First-principles data

Compound & Symmetry & System & Theory & Result \\
\hline
NbW5 & Cmmm, #65 & - & DFT-r2SCAN & E_above_hull 0.0 meV/atom; cohesive energy per atom 7.76 eV per atom; electronic DOS g(EF) 0.37 per eV per atom; γ_bare 5.22 mJ/(mol K²); density 17.3 g/cm3; formation energy with SOC -0.043 eV per atom \\
TiRhAg2Al8 & P422, #89 & - & PBEsol+DMFT & linear specific heat coefficient γ 14.84 mJ/(mol K²) \\
orthorhombic ZnSiN2 & - & - & DFT-r2SCAN & vibrational contribution to the entropy at 50 K 2.0 J/(mol K); vibrational contribution to the entropy at 100 K 10.4 J/(mol K); vibrational contribution to the entropy at 200 K 32.4 J/(mol K); vibrational contribution to the entropy at 298 K 54.0 J/(mol K); vibrational contribution to the entropy at 600 K 107.2 J/(mol K); vibrational contribution to the entropy at 1000 K 153.6 J/(mol K) \\
HfRu3C & Pm-3m, #221 & (110) biaxial strain, ε = -1.6% & PBEsol+DMFT & linear specific heat coefficient γ 4.110 mJ/(mol K²) \\
Y3AgGa & Cmcm, #63 & - & DFT-r2SCAN & E_above_hull 56 meV/atom; cohesive energy per atom 4.02 eV per atom; electronic DOS g(EF) 0.63 per eV per atom; γ_bare 7.40 mJ/(mol K²); density 5.77 g/cm3 \\
ordered Ba0.5Sr0.5In & P4/mmm, #123 & - & DFT-r2SCAN & E_above_hull 29 meV/atom; cohesive energy per atom 2.70 eV per atom; electronic DOS g(EF) 0.50 per eV per atom; γ_bare 2.36 mJ/(mol K²); density 5.24 g/cm3 \\
PdPt5Bi & P4/mmm, #123 & - & DFT-r2SCAN & E_above_hull 56 meV/atom; cohesive energy per atom 5.01 eV per atom; electronic DOS g(EF) 0.87 per eV per atom; γ_bare 14.42 mJ/(mol K²); density 17.38 g/cm3; formation energy with SOC 0.010 eV per atom \\
ScNbO4 & I41/a, #88 & - & DFT-r2SCAN & constant-volume heat capacity at 50 K 14.4 J/(mol K); constant-volume heat capacity at 100 K 43.8 J/(mol K); constant-volume heat capacity at 200 K 87.6 J/(mol K); constant-volume heat capacity at 298 K 111.6 J/(mol K); constant-volume heat capacity at 600 K 137.4 J/(mol K); constant-volume heat capacity at 1000 K 145.2 J/(mol K) \\
Ca2STe & R-3m & - & DFT-r2SCAN & lowest optical phonon frequency at Γ (imaginary shown as negative) 127.3 cm-1; mean linear expansion coefficient α at 300 K 14.60 10⁻⁶/K; linear thermal expansion coefficient perpendicular to the c axis at 300 K 15.47 10⁻⁶/K; linear expansion coefficient α∥c at 300 K 12.86 10⁻⁶/K; thermodynamic Grüneisen parameter γth at 300 K 1.502; heat capacity Cp at 300 K 96.52 J/(mol K) \\
Cs2AgCuBr4Cl2 & I4/mmm & - & r2SCAN+U+rVV10 & E_above_hull 21 meV/atom; electronic DOS g(EF) 0.09 per eV per atom; γ_bare 2.1 mJ/(mol K²); density 4.71 g/cm3 \\
melilite Sr2CoSi2O7 & - & - & r2SCAN+U & vibrational contribution to the entropy at 50 K 18 J/(mol K); vibrational contribution to the entropy at 100 K 67 J/(mol K); vibrational contribution to the entropy at 200 K 161 J/(mol K); vibrational contribution to the entropy at 298 K 238 J/(mol K); vibrational contribution to the entropy at 600 K 408 J/(mol K); vibrational contribution to the entropy at 1000 K 550 J/(mol K) \\
YNi2B2 & C2/c, #15 & - & DFT-r2SCAN & E_above_hull 0.0 meV/atom; cohesive energy per atom 5.76 eV per atom; electronic DOS g(EF) 0.44 per eV per atom; γ_bare 5.20 mJ/(mol K²); density 6.30 g/cm3 \\
L11 PdAg & R-3m, #166 & - & PBEsol+DMFT & linear specific heat coefficient γ 1.270 mJ/(mol K²) \\
Mg5Ge2Bi2 & Cmce & - & DFT-r2SCAN & E_above_hull 104 meV/atom; cohesive energy per atom 2.51 eV per atom; electronic DOS g(EF) 0.24 per eV per atom; γ_bare 5.13 mJ/(mol K²); density 5.54 g/cm3; formation energy with SOC -0.188 eV per atom \\
Fe2Co3 & P3m1, #156 & - & PBEsol+DMFT & linear specific heat coefficient γ 61.40 mJ/(mol K²) \\
VGe2 & I4/mmm, #139 & - & DFT-PBEsol & entropy (298.15 K) 87.33 J/(mol K) \\